Calculated properties

According to DFT (PBEsol), LiAgSi2 (P-6m2, hexagonal) has a unit cell volume (Z = 1) of 119.6 Å³.
At the DFT-LDA level, Ta2O5 (Cmmm, orthorhombic) shows a unit cell volume of 187.8 Å³ and a number of atoms in the cell of 14.
According to r²SCAN+rVV10, ZrSn2F8 (C2/m, monoclinic) has a unit cell volume of 367.8 Å³, a number of atoms in the cell of 22 and a volume per atom of 16.72 Å³.
At the r²SCAN+U+rVV10 level, Rb2MnI6 (Fm-3m, cubic) shows a unit cell volume (36 atoms) of 1398 Å³.
At the MACE-MPA-0 (machine-learned potential) level, Cd5SeTe4 (I-4m2, tetragonal) shows a unit cell volume of 708.2 Å³, a number of formula units Z of 2 and a volume per atom of 35.41 Å³.
According to optB86b-vdW, YInCO (R-3m) has a unit cell volume (hexagonal axes, 24 atoms) of 375.9 Å³ and a volume per atom of 15.66 Å³.
According to r2SCAN meta-GGA, GdSbO4 (I41/a, tetragonal) has a unit cell volume (Z = 4) of 312.0 Å³.
At the DFT (PBE) level, Y2PtSnO6 (R-3, rhombohedral) shows a unit cell volume (hexagonal axes, Z = 3) of 431.3 Å³.
According to SevenNet-l3i5 (machine-learned potential), NbAl (P213, cubic) has a unit cell volume (Z = 4) of 142.5 Å³ and a volume per atom of 17.81 Å³.
According to rev-vdW-DF2, YOI (P4/nmm, tetragonal) has a unit cell volume (Z = 2) of 141.2 Å³.
At the r2SCAN meta-GGA level, Ca3ZnAl4O10 (Pca21, orthorhombic) shows a unit cell volume (Z = 4) of 917.3 Å³.
At the r²SCAN+rVV10 level, Na2Tl3GaI6 (C2/m, monoclinic) shows a unit cell volume (24 atoms) of 901.7 Å³.